Computed values

We ran r²SCAN+U on Fe2Pt2O7 in P-1 (gap: G0W0, wavelength: 589, thickness: 500) and found that its theoretical Kane energy at the minimum direct band gap is 0.01 eV.
We ran r²SCAN on CuNb2HS4 in Pmma and found that its theoretical Kane energy at the minimum direct band gap is 0.04 eV.
We ran r²SCAN on Y3GaO6 in Cmc21 and found that its theoretical Kane energy at the minimum direct band gap is 0.99 eV.